First-principles data

[r²SCAN] CuAu2Al2 (Pmmn): theoretical band gap with spin-orbit coupling = 0.00 eV
[r²SCAN] Au1 Cu1 Si2 Y1 (I4̄m2, tetragonal): theoretical band gap with spin-orbit coupling = 0.00 eV
[r²SCAN] Pd9 Sb2 Zn1 (P4/mmm, tetragonal): theoretical band gap with spin-orbit coupling = 0.00 eV
[r²SCAN] Au1 Nb6 V1 (Cmmm, orthorhombic): theoretical band gap with spin-orbit coupling = 0.00 eV
[HSE] Cu₀.₆₂₅Ag₀.₃₇₅AlS₂ (I4̄2d, tetragonal), disordered solid solution: theoretical band gap with spin-orbit coupling = 3.01 eV, theoretical gap bowing = 0.59 eV
[r2SCAN+rVV10] Fr1 Pd1 Te1 (C2/m, monoclinic): theoretical band gap with spin-orbit coupling = 0.00 eV
[r²SCAN] HfTiAs2Te2 (Imm2): theoretical band gap with spin-orbit coupling = 0.00 eV
[r²SCAN] Ca5 Cu2 Sn5 (Immm, orthorhombic): theoretical band gap with spin-orbit coupling = 0.00 eV
[r²SCAN] Al1 Ge1 W6 (Pm3̄, cubic): theoretical band gap with spin-orbit coupling = 0.00 eV
[r²SCAN] Ba1 Mg6 Sn6 (Immm, orthorhombic): theoretical band gap with spin-orbit coupling = 0.00 eV
[HSE] Cd₀.₇₄₃Mg₀.₂₅₇Te (F4̄3m, cubic), disordered solid solution: theoretical band gap with spin-orbit coupling = 1.72 eV, theoretical gap bowing = 0.22 eV
[r²SCAN] In1 Mg1 Pt1 (P6̄2m, hexagonal): theoretical band gap with spin-orbit coupling = 0.00 eV
[HSE] F1 H4 In1 (C2/c, monoclinic): theoretical band gap with spin-orbit coupling = 0.00 eV
[HSE] CuGa₀.₁₂₅B₀.₈₇₅S₂ (I4̄2d, tetragonal), disordered solid solution: theoretical band gap with spin-orbit coupling = 2.81 eV
[r2SCANh] Be8SnGe7As4P12 (P1): theoretical band gap with spin-orbit coupling = 1.47 eV, density = 3.90 g/cm³, energy above competing phases = 15 meV/atom
[r²SCAN] MnPt5Cu2 (I4/mmm): theoretical band gap with spin-orbit coupling = 0.00 eV